| compound | symmetry | case | functional | result |
|---|---|---|---|---|
| Hf2ZrN4 | Cmcm | - | r2SCAN meta-GGA | rate of change of the band gap with pressure -12.3 meV/GPa; calculated band-gap deformation potential dE_g/d ln V 2.99 eV; calculated V(∂Eg^dir/∂V) 3.09 eV; bulk modulus 243 GPa |
| La2TeI2 | R-3m | - | HSE06 hybrid DFT | calculated energy band gap 0.0 eV |
| Ba5W4O15 | R-3m | - | r2SCAN+rVV10 | formation enthalpy -2.8 eV per atom |
| Ni6SiAs | P4/mmm | - | r2SCAN meta-GGA | atomic volume 11 Å³ per atom |
| Sc2SbSe | R-3m | - | r2SCAN meta-GGA | atomic volume 23 Å³ per atom |
| ilmenite-type ZnGeO3 | R-3 | (10-11) surface, 8.2 Å film | HSEsol | calculated energy band gap 3.5 eV |
| AuCu2Zn | I4/mmm | - | r2SCAN+rVV10+SOC | calculated energy band gap 0.0 eV |
| Nb2Pd4InGa | Pmmm | shear strain of +6.75% between the [001] and [100] directions | SevenNet-l3i5 (machine-learned potential) | E_strain 9.235 meV per atom; tangential stress 2.629 GPa |